Calculations on Ba2MnScTe5 [Cmc21] with r²SCAN+rVV10 yield a calculated E_CBM − E_VBM in the gapped spin channel of 1.38 eV.
Calculations on BaSrFe2O6 [P4/mmm] with r²SCAN+U yield a calculated E_CBM − E_VBM in the gapped spin channel of 1.12 eV.